Calculated properties

[r²SCAN with HSE06 band edges] tantalum(V) oxide (space group Cm), Hf_Ta, Wyckoff position 2a (0.48, 0, 0.45): zero-phonon line (ZPL) for electron capture at q = 0 = 3.73 eV, dFC (electron capture, initial charge state 0) = 1.35 eV, mean phonon energy Eph for capture of an electron by the 0 charge state = 52 meV, configuration-coordinate crossing-point barrier for electron capture by the 0 charge state = 1.04 eV, luminescence peak if a centre of charge 0 captures an electron radiatively = 2.37 eV, luminescence band width at 300 K for capture of an electron by the defect with charge 0 = 0.71 eV
[r2SCAN] TeY7 (space group Cmcm): Te-site Vzz = -13.7 ×10²¹ V/m², η of the EFG at Te = 0.34
[MS-B86bl] TiCu2Al (space group Fm-3m): mean density of states in a window of roughly ±0.4 eV centred on EF = 0.423 states/eV per atom
[LDA] Ni2PtSi4 (space group R-3m), (11-20)-oriented surface, slab thickness = 3.7 Å: computed band gap Eg = 0.00 eV
[r²SCAN+U] Ca2Mn2O7 (space group P-1): ΔE_hull = 104 meV per atom, theoretical density = 3.58 g/cc
[r2SCAN] dithorium oxide phosphate (space group Cmce), calculated at 300 K: third-order anharmonic force in classically sampled thermal configurations as a percent of the harmonic force = 13
[HSE06] tetragonal ZnSnAs2(100) on a tetragonal CdSnAs2(100) substrate, lattice match 2 (remark: not checked against measurements): conduction band lineup (film measured from the substrate) = 0.46 eV
[r2SCAN] tetragonal YOF (space group P4/nmm): lattice thermal conductivity κa at 300 K from r2SCAN BTE calculations = 6.80 W m⁻¹ K⁻¹, lattice contribution to the thermal conductivity along b at 300 K (Boltzmann transport, r2SCAN meta-GGA) = 6.80 W m⁻¹ K⁻¹, r2SCAN BTE lattice thermal conductivity along c at 300 K = 3.84 W m⁻¹ K⁻¹, cutoff MFP giving half of the total lattice thermal conductivity at 300 K by the BTE with the r2SCAN meta-GGA = 4.1 nm, isotropic average of the lattice thermal conductivity tensor at 300 K without isotopic disorder (phonon Boltzmann equation, r2SCAN meta-GGA) = 5.82 W m⁻¹ K⁻¹, fractional four-phonon contribution to the inverse lifetime of heat-carrying phonons at 300 K from Boltzmann transport theory at the r2SCAN level = 9.0 %
[HSE06, as a correction to r²SCAN+rVV10] MgAl2O4 spinel (space group Fd-3m), (100) surface: surface ionization energy I from DFT-HSE06 = 7.37 eV, electron affinity χ of the lowest-energy surface calculated with HSE06 = 0.14 eV
[r²SCAN+rVV10] BaP2Sn (space group C2/c): formation enthalpy = -0.75 eV/atom
[r²SCAN+rVV10] orthorhombic Zn2SnO4(010) [spinel (110)]/monoclinic As2Se3(010) interface: work per unit area to separate the interface into two free surfaces = 0.672 J/m², shortest nearest-neighbour distance across the interface = 1.83 angstrom, interface dipole (ID) = -0.206 eV
[r2SCAN] Al2CoFe (space group I4/mmm): d ln μ/d ln V of the magnetic moment μ = 2.01, K = 156 GPa
[r²SCAN+U] CuLi2O4V (space group Pc): B0 = 83 GPa
[r2SCAN] Ag3Au2Ga (space group Pmm2): ε2 at 3 eV excluding the intraband (Drude) term = 6.7, ε2 at 5 eV excluding the intraband (Drude) term = 4.1
[HSE06] CeOS (space group P4/nmm): computed band gap Eg = 0.95 eV
[r2SCAN] As2Ga4NP (space group P3m1): softest optical mode frequency at q = 0 (negative if unstable) = 52.18 cm^-1
[r2SCAN] As4HfSc3 (space group Cmmm): average QTAIM atomic volume of Sc = 11.0 Å^3, average QTAIM atomic volume of Hf = 14.1 Å^3, average QTAIM atomic volume of As = 28.6 Å^3
[r²SCAN+rVV10] Br6I2Pb3Sr (space group C2/m): Sr-site Vzz = -2.15 ×10²¹ V/m², η of the EFG at Sr = 0.47, size of the Sr NMR quadrupolar coupling CQ = 15.9 MHz, highest NQR transition frequency for Sr = 2.60 MHz, I-site Vzz = -26.4 ×10²¹ V/m², η of the EFG at I = 0.99
[r²SCAN shifted to the HSE06 gap] hydrated lime (space group C2/c): direct absorption onset at α = 1 μm⁻¹ = 6.31 eV, computed onset energy in excess of the band gap Eg = 0.06 eV, direct absorption onset at α = 10 μm⁻¹ = 7.21 eV, direct absorption coefficient at 589 nm = 0.00 per μm, limiting efficiency of a 0.5-micrometre-thick solar cell based on the direct absorption spectrum = 0.0 %
[r2SCAN] tribasic copper chloride (space group C2/m): linear pressure coefficient of Eg = 2.5 meV/GPa, computed volume deformation potential of the band gap aV = -0.18 eV, computed hydrostatic deformation potential of the lowest direct gap (dE/d ln V) = 1.03 eV, d ln μ/d ln V of the magnetic moment μ = -0.03, K = 72.3 GPa
[EAM (force field)] Co2FeNi2Pt (space group Amm2), superlattice period 1 + 1: B0 = 182 GPa
[r2SCAN] Ag4BiPd3 (space group I4/mmm): lightness in the CIE L*a*b* color space = 83, CIELAB red-green coordinate a* = 0.00, b* coordinate in CIELAB colour space = 4, C* = 4
[r²SCAN+rVV10] bismuth triselenide (space group P-3m1), calculated at 300 K: frequency at 50% cumulative lattice thermal conductivity = 27 cm^-1, frequency at 90% cumulative lattice thermal conductivity = 96 cm^-1
[r2SCAN] S3Zr8 (space group C2/m): electron occupation of the 4d subshell per zirconium atom = 3.2, zirconium 4d band centre (filled states only, Fermi level at zero) = -1.73 eV, electron occupation of the 3p subshell per sulfur atom = 4.5, sulfur 3p band centre (filled states only, Fermi level at zero) = -5.84 eV
[SG4] CaGe3Ir (space group I4mm): formation enthalpy = -0.56 eV/atom
[WC] Ba3BrFN2Sr (space group Pm) (remark: doubtful: it includes the strain energy of another functional's geometry): formation enthalpy = -1.82 eV/atom
[r2SCAN] tetragonal tungstic oxide (space group P4/ncc), uniaxial strain ∥ [110]: -3%: average transverse strain = -0.082 %
[r2SCAN] GeNa2O6Os (space group P1): size of the spin moment per osmium atom with spin-orbit interaction included = 0.75 μ_B
[r2SCAN] Cu2GaNiSc4 (space group R-3m): ρλ product along the least favorable axis = 12.1 ×10⁻¹⁶ Ω m²
[r2SCAN] Pb2TeSe (space group R-3m): formation enthalpy = -0.58 eV/atom
[r2SCAN] Al3Mo (space group C2/m): B0 = 148 GPa
[r2SCAN] Al4Ni15V (space group P4/mmm): formation enthalpy = -0.40 eV/atom